First-principles data

When triclinic AgAs2S6V (P1) is calculated with r²SCAN+rVV10, the cell volume is 212.4 Å³, the number of formula units Z is 1 and the volume per atom is 21.24 Å³.

We ran mBEEF on tetragonal AuIn4Pd (P4/mmm) and found that its unit cell volume (Z = 1) is 134.1 Å³ and its volume per atom is 22.35 Å³.